Task: estimate the DFT (r2SCAN) result for the (10-11) surface of Ca6CBi2 (P-3m1).
Answer: work function 2.96 eV

Q: What does r2SCAN+rVV10 give for the (110) surface of ordered CeSe0.5S0.5 (P4/mmm)?
A: The work function is 2.36 eV.

Q: What does DFT (r2SCAN) give for the (10-10) surface of Zr3Cu4Si2 (P-62m) (ZrCu2-terminated, with Cu beneath)?
A: The work function is 3.49 eV.

Task: estimate the DFT (r2SCAN) result for the (100) surface of CrCoSi (Pnma) (ending in Cr over Co).
Answer: work function 3.91 eV

Task: estimate the r2SCAN+rVV10 result for the (011) surface of KAgSe2 (Pmmm).
Answer: work function 5.09 eV

Task: estimate the r2SCAN+SOC result for the (10-10) surface of BaSr (P-3m1) (14.7 Å film).
Answer: work function 2.37 eV

Q: What does DFT (r2SCAN) give for the (110) surface of tin (Pa-3) (thickness t = 6.4 Å) (remark: doubtful: the cells may differ in a second way, such as a distortion that only some of them made, so their differences needn't come from the stated change)?
A: The work function is 4.31 eV.
As measured, Sn (I41/amd) has a work function of 4.4 eV (W0 in W = W0 + alpha T, extrapolated to 0 K, thermionic emission).

Task: estimate the DFT (r2SCAN) result for the (010) surface of Cu2InS3 (Cc).
Answer: work function 5.67 eV

Task: estimate the DFT (r2SCAN) result for the (2-1-14) surface of AgTi3S6 (P-31c) (terminated by 3 S, with AgTi3 beneath).
Answer: work function 5.26 eV

Task: estimate the DFT (r2SCAN) result for the (11-20) surface of Sr6Nb7O21 (R-3) (NbO-terminated, with 2 O beneath).
Answer: work function 3.89 eV

Q: What does DFT (r2SCAN) give for the (114) surface of MgAu7Al2 (I4/mmm)?
A: The work function is 4.67 eV.

Task: estimate the hybrid DFT (HSE06) result for the (101) surface of Ag4Zn5Al (P4/mmm) (thickness t = 11.0 Å).
Answer: work function 4.17 eV

Task: estimate the DFT (r2SCAN) result for the (10-11) surface of C14 NbMn2 (terminated by 2 Mn, with Mn beneath).
Answer: work function 4.37 eV

Q: What does DFT (r2SCAN) give for the (11-20) surface of Co2AgAl (P3m1) (thickness t = 4.0 Å)?
A: The work function is 4.38 eV.

Q: What does DFT (r2SCAN) give for the (111) surface of Rh2P (Fm-3m) (ending in Rh over P)?
A: The work function is 4.69 eV.

Q: What does DFT (r2SCAN) give for the (103) surface of Ba3Sc2Cr2As2O5 (I4/mmm) (terminated by half a layer of Ba, with As beneath)?
A: The work function is 2.83 eV.